Simulation summary

At the r²SCAN level, SrCaRu2O6 in Pmc21 shows a mean Bader effective charge Q_B of Sr of 1.62 e, a mean Bader effective charge Q_B of Ca of 1.62 e, a mean Bader effective charge Q_B of Ru of 1.83 e and a mean Bader effective charge Q_B of O of -1.15 e.
At the r2SCAN+U level, SnMnTl2F6 in R-3, No. 148 shows a mean Bader effective charge Q_B of Tl of 0.86 e, a mean Bader effective charge Q_B of Mn of 1.65 e, a mean Bader effective charge Q_B of Sn of 1.65 e and a mean Bader effective charge Q_B of F of -0.84 e.
According to r2SCAN+rVV10, Li3AtBr2 in Cc, No. 9 has a mean Bader effective charge Q_B of Li of 0.89 e, a mean Bader effective charge Q_B of At of -0.85 e and a mean Bader effective charge Q_B of Br of -0.92 e.
According to r²SCAN, CrBa3O6 in Cmc2_1, No. 36 has a mean Bader effective charge Q_B of Ba of 1.54 e, a mean Bader effective charge Q_B of Cr of 2.16 e and a mean Bader effective charge Q_B of O of -1.13 e.